Computed values

DFT (r2SCAN) gives Ag2ZnP2O7 [P42/mnm] (gap: own, wavelength: 486, thickness: 500) a calculated Kane energy at the minimum direct band gap of 0.00 eV, a n(486 nm) of 1.82 and a Δn(486 nm) of 0.017.
DFT-PBE predicts that Mo2GeSi3 [P4mm] has a V/N of 14 Å³/atom.
DFT (r2SCAN) predicts that Cr3VN [P4/mmm] has a crystal density of 6.39 g cm⁻³, an energy above the convex hull of competing phases of 78 meV atom⁻¹, an E_coh of 4.45 eV atom⁻¹ and a DOS at the Fermi level of 0.29 per eV per atom.
DFT (r2SCAN) predicts that BaYCo4P4 [P4/mmm] has a crystal density of 6.12 g cm⁻³, an energy above the convex hull of competing phases of 15 meV atom⁻¹, an E_coh of 4.79 eV atom⁻¹ and a DOS at the Fermi level of 0.45 per eV per atom.